DFT results

With DFT-r2SCAN, we obtain for K5TaO4Cl2 [Amm2] an electron mass (along b) of 0.56 m_e, an electron mass (along a) of 0.57 m_e and an electron mass (along c) of 0.57 m_e.
With DFT-HSE06, we obtain for LuCuAs2 [P4/nmm] a density of states within about 0.4 eV of the Fermi level of 0.156 states/eV per atom.
With r²SCAN+rVV10, we obtain for Cs2AgTaS4 [Fddd] (at 300 K) a lattice thermal conductivity (a) of 0.72 W/(m K), a lattice thermal conductivity (b) of 0.34 W/(m K) and a lattice thermal conductivity (c) of 0.34 W/(m K).
Calculations on La5InAl5 [P-6m2] with DFT-r2SCAN yield an electron phonon coupling lambda of 0.49, a three lowest branches share of lambda of 22 %, a superconducting temperature of 0.74 K, a superconducting temperature anisotropic of 0.71 K, a superconducting temperature by McMillan's formula of 0.87 K and a superconducting temperature by Allen and Dynes formula of 0.89 K.